Simulation summary

Compound, Symmetry, Theory, Result
trigonal ordered Sn0.5Si0.5C, "P3m1, trigonal", GGA-PBEsol, conventional cell volume 166.3 Å³; number of atoms in the cell 12
ZrBr4, P2/c, LDA, conventional cell volume (Z = 2) 296.5 Å³
tetragonal Ti2NiPtSi2, "P-4m2, tetragonal", PET-OMat-S (machine-learned potential), conventional cell volume (6 atoms) 94.75 Å³
orthorhombic Cu3Au4Ga, "Pmma, orthorhombic", r²SCAN, conventional cell volume (16 atoms) 239.0 Å³; volume per atom 14.94 Å³